Computed values

Formula & Symmetry & Method & γ [mJ/(mol K²)] \\
\hline
LaV$_{2}$Si$_{2}$C & P4/mmm & PBEsol+DMFT & 11.772 \\
FeCo2In4 & I4/mmm & PBEsol+DMFT & 31.542 \\